DFT results

When Ba6PtSb2 (No. 157) is calculated with r²SCAN, the density of states within about 0.4 eV of the Fermi level is 0.891 states/eV per atom.